According to r2SCAN+rVV10, cubic CdSe(110) deposited on tetragonal InGaSb2(100) [zincblende (110)] has an interfacial separation energy per unit area of 1.03 J m-2, a distance between the closest film and substrate atoms of 2.67 Å and a dipole-induced energy shift at the interface of 0.34 eV.
According to r2SCAN+rVV10, Pd(111)/La2SiO5(100) (remark: this method failed a lab check: a work of adhesion's change between two substrates) has an interfacial cleavage energy of 1.14 J m-2, a work of adhesion (lesser of the work of separation and twice the metal surface energy) of 1.14 J m-2 and a contact angle of 114 deg.